{"formula": "Al₂Zn₂S₅", "sg": "P2₁", "xc": "HSE06 hybrid DFT", "volume of the unit cell (18 atoms) [Å³]": 378.9}
{"formula": "Y₄N₃F₃", "sg": "I2₁3", "xc": "r2SCAN meta-GGA", "cell volume V (Z = 8) [Å³]": 1283}
{"formula": "Tm₆C₂O₂N", "sg": "P-3m1", "xc": "r2SCAN meta-GGA", "unit cell volume [Å³]": 172.8, "number of formula units Z": 1}
{"formula": "ZnCu₂CdSc₄", "sg": "R-3m", "xc": "DFT (PBEsol)", "volume of the unit cell (hexagonal axes) [Å³]": 434.3, "number of formula units Z": 3}
{"formula": "PtMo₄", "sg": "R-3m", "xc": "DFT-LDA", "cell volume (hexagonal axes, 15 atoms) [Å³]": 227.1, "volume per atom [Å³]": 15.14}
{"formula": "BiPbPd₂", "sg": "P-6m2", "xc": "r2SCAN meta-GGA", "unit cell volume (4 atoms) [Å³]": 89.12}
{"formula": "LaTiBN", "sg": "P4/nmm", "xc": "DFT-LDA", "remark": "doubtful", "cell volume [Å³]": 115.1, "number of formula units Z": 2, "volume per atom [Å³]": 14.38}
{"formula": "Pr₅Ce₃N₈", "sg": "R-3m", "xc": "r2SCAN meta-GGA", "unit cell volume (hexagonal axes, 48 atoms) [Å³]": 820.8}
{"formula": "Ru₅NbC₄", "sg": "P4/mmm", "xc": "LAK", "conventional cell volume [Å³]": 114.4, "number of atoms in the cell": 10}
{"formula": "rock-salt GeSe", "sg": "Fm-3m", "xc": "PBEsol+SOC", "unit cell volume [Å³]": 172.5, "number of atoms in the cell": 8}
{"formula": "InPr₃O", "sg": "Pm-3m", "xc": "r2SCAN+rVV10", "unit cell volume (Z = 1) [Å³]": 124.8, "volume per atom [Å³]": 24.96}
{"formula": "BaSrFe4O8", "sg": "Imm2", "xc": "r2SCAN+U", "unit cell volume [Å³]": 419.7, "number of formula units Z": 2, "volume per atom [Å³]": 14.99}